BaYMn2O5 (P4/mmm); r2SCAN+U (remark: has imaginary modes; without LO-TO splitting); highest Γ-point phonon frequency: 555 cm-1
BaCu₄O₁₇P₄Ti (#90); r2SCAN (remark: without LO-TO splitting); highest Γ-point phonon frequency: 1158 cm-1